First-principles data

Crystal & Symmetry & Functional & Result \\
\hline
Sc$_{5}$TeSe$_{5}$ & C2/m, No. 12 & r²SCAN & unit-cell volume (22 atoms) 504.7 Å³; volume per atom 22.94 Å³ \\
Fe$_{2}$CoNi & P-6m2, No. 187 & PET-OMat-S (machine-learned potential) & unit-cell volume 40.78 Å³; number of atoms in the cell 4 \\
Cd$_{2}$BaP$_{2}$ & I4/mmm, No. 139 & PET-MAD-S 1.6 (machine-learned potential) & unit-cell volume 248.0 Å³; number of formula units Z 2; volume per atom 24.80 Å³ \\
TiNb$_{3}$Ru$_{6}$Al$_{2}$ & P-3m1, No. 164 & PET-OMat-S (machine-learned potential) & unit-cell volume (Z = 1) 180.7 Å³ \\
CmCuZnAs2 & P3m1 & r²SCAN & unit-cell volume (5 atoms) 100.0 Å³ \\
TiTaCoSi2 & I-4m2 & PBEsol & unit-cell volume (Z = 2) 148.9 Å³ \\
BaAg$_{2}$SiS$_{4}$ & I-42m, No. 121 & r2SCAN+rVV10 & unit-cell volume 361.9 Å³; number of atoms in the cell 16 \\
K2HgF5 & P4/mmm & r²SCAN & unit-cell volume (8 atoms) 154.5 Å³; volume per atom 19.31 Å³ \\
TaPtS$_{4}$ & P2/m, No. 10 & optB88-vdW & unit-cell volume (Z = 1) 121.6 Å³ \\
NaLuTe2 & P63/mmc & PBEsol & unit-cell volume (Z = 2) 241.5 Å³; volume per atom 30.19 Å³ \\
SnP$_{2}$Se$_{2}$S$_{4}$ & P1, No. 1 & rev-vdW-DF2 & unit-cell volume (Z = 1) 213.8 Å³; volume per atom 23.76 Å³ \\
Ga$_{5}$NP$_{3}$As & R3m, No. 160 & MACE-MPA-0 (machine-learned potential) & unit-cell volume (hexagonal axes, Z = 3) 584.7 Å³ \\
cubic ZrP & - & r²SCAN & unit-cell volume 148.0 Å³; number of formula units Z 4 \\
Hg$_{2}$Zn$_{2}$Se$_{2}$TeS & R3m, No. 160 & LDA & unit-cell volume (hexagonal axes) 600.0 Å³; number of atoms in the cell 24 \\
TiSn$_{2}$ & I4/mcm, No. 140 & optPBE-vdW & unit-cell volume 278.1 Å³; number of atoms in the cell 12 \\
TaRu$_{2}$Ti & Fm-3m, No. 225 & BEEF-vdW & unit-cell volume (Z = 4) 246.4 Å³ \\
Sr$_{2}$ZnN$_{2}$ & I4/mmm, No. 139 & r²SCAN & unit-cell volume 189.6 Å³; number of formula units Z 2 \\
YZnPO & R-3m, No. 166 & PET-OMat-S (machine-learned potential) & unit-cell volume (hexagonal axes) 399.7 Å³; number of formula units Z 6 \\
Ga4SnSb2Te & I-42m & r²SCAN & unit-cell volume 470.1 Å³; number of atoms in the cell 16 \\
MnFePtNi & P4mm & MACE-MPA-0 (machine-learned potential) & unit-cell volume 53.96 Å³; number of formula units Z 1 \\
Pt & I4/mmm, No. 139 & WC & unit-cell volume 30.83 Å³; number of atoms in the cell 2 \\
CdSnSe$_{2}$ & P-6m2, No. 187 & rVV10 & unit-cell volume 276.8 Å³; number of atoms in the cell 8; volume per atom 34.60 Å³ \\
Sr$_{4}$Bi$_{3}$ & I-43d, No. 220 & PBE & unit-cell volume (Z = 4) 1063 Å³ \\
dhcp Ag & - & SCC-DFTB (tight binding) & unit-cell volume 77.11 Å³; number of atoms in the cell 4 \\